Calculated properties

At the r2SCAN+rVV10 level, CuAuAsP3 (P-1) shows a bulk modulus of 81 GPa.

According to r2SCAN+rVV10, Li2CaGeCl6 (C2/c) has an electrons per atom (filled shells, Ge 4s) of 1.9, a band centre from the valence band top (filled shells, Ge 4s) of -5.30 eV, an electrons per atom (filled shells, Ge 4p) of 1.5, an electrons per atom (filled shells, Cl 3p) of 5.6 and a band centre from the valence band top (filled shells, Cl 3p) of -2.28 eV.

At the r2SCAN meta-GGA level, EuIr4B4 (P42/n) shows a mean Bader charge (Eu) of 1.50 e, a mean Bader charge (Ir) of -0.54 e and a mean Bader charge (B) of 0.17 e.

According to DFT (PBEsol), Mg2Al2MnS6 (C2/m) has a largest spin moment on one atom of 4.226 μB.

At the HSE06 hybrid DFT level, C12H16Cs2N12O16Zn (C2/m) shows a calculated least direct gap of 6.17 eV and a calculated band gap with spin-orbit coupling of 6.17 eV.

At the r2SCAN+rVV10 level, Rb4MgCr3Cl12 (Im-3) shows a density of 3.22 g/cm³ and a cohesive energy of 3.56 eV/atom.

According to r2SCAN meta-GGA, Pd4Zn3Al2 (C2/m) (remark: metallic, and in good metals electrons carry most of the heat) has a bulk over shear modulus of 2.91, a longitudinal sound speed of 5.01 km/s, a transverse sound speed of 2.43 km/s, a mean sound speed of 2.73 km/s, a Debye temperature of 337 K and a minimum lattice thermal conductivity of 0.94 W/(m K).

According to r2SCAN meta-GGA, La2Pd6Si (P-3m1) has a plasma frequency of 3.67 eV, a rms Fermi velocity of 4.04 ×10⁵ m/s, a resistivity times mean free path of 17.2 ×10⁻¹⁶ Ω m², a lowest plasma frequency of 2.86 eV, a highest plasma frequency of 4.91 eV and a resistivity times mean free path along best axis of 10.2 ×10⁻¹⁶ Ω m².

At the HSE06 hybrid DFT level, V on Sc's site in ScGa3N4 (Cm) (remark: further charges may be stable) shows a zero phonon line (electron capture at charge +2) of 1.93 eV, a relaxation energy (electron capture at charge +2) of 0.62 eV, a mean phonon energy (electron capture at charge +2) of 92 meV, a lower bound on the Huang Rhys factor (electron capture at charge +2) of 6.7, a classical barrier to nonradiative capture (electron capture at charge +2) of 0.70 eV and an emission peak if radiative (electron capture at charge +2) of 1.32 eV.

According to HSE06 hybrid DFT, Na2SrCeBr8 (P2/m) has a calculated band gap of 1.71 eV.

According to HSE06 hybrid DFT, a N dopant on an O site in calcium stannate (Pnma) (8d: 0.2, 0.55, 0.7) has a transition level above valence band (+3/+2) of 0.89 eV, a transition level below conduction band (+3/+2) of 3.30 eV, a transition level above valence band (+2/0) of 1.64 eV, a transition level below conduction band (+2/0) of 2.55 eV, a transition level above valence band (0/-1) of 2.57 eV and a transition level below conduction band (0/-1) of 1.62 eV.

According to r2SCAN+U, Ba2MnNbO6 (I4/mmm) (T/K = 300) has a frequency below which heat is carried (50%) of 79 cm-1 and a frequency below which heat is carried (90%) of 266 cm-1.